ScNi₂As₂ (P4/nmm)
functional: r2SCAN meta-GGA
Sc 3d orbital occupancy per atom: 1.9
occupied Sc 3d band center relative to the Fermi level: -2.43 eV
Ni 3d orbital occupancy per atom: 8.9
occupied Ni 3d band center relative to the Fermi level: -2.34 eV
As 4s orbital occupancy per atom: 1.6
occupied As 4s band center relative to the Fermi level: -12.17 eV

SrCeTcN₄ (P2₁/m)
functional: r2SCAN meta-GGA
CBM effective mass: 2.00 m_0

NaO₃At (R3c)
functional: r2SCAN meta-GGA
directional harmonic mean hole mass ⟨1/mh*⟩⁻¹: 0.252 m_0
highest Gamma-point phonon wavenumber of the calculated cell: 709.0 cm-1

Co₂Pt₂Cu₃ (C2/m)
functional: vdW-DF
magnetic moment: 0.5 Bohr magnetons per atom

Cs₄Sb₂Se₅ (Cm)
functional: r2SCAN+rVV10
convex hull distance ΔE_hull: 31 meV/atom
crystal binding energy relative to isolated atoms: 3.04 eV per atom
density: 4.18 g cm⁻³
SOC-corrected formation energy: -1.014 eV per atom

V₂Co₉Al (P4/mmm)
functional: r2SCAN meta-GGA
real part of the dielectric constant at a wavelength of 633 nm: -8.9
imaginary permittivity ε″ at 633 nm: 40

gamma-TeO2 (P212121), O 1s core level
functional: HSE06 hybrid DFT
core-level binding energy referenced to the VBM: 527.49 eV

TlAg₂SrCl₈ (P2/m)
functional: r2SCAN+rVV10
me* along b: 1.3 m_0
electron effective mass along [100]: 45 m_0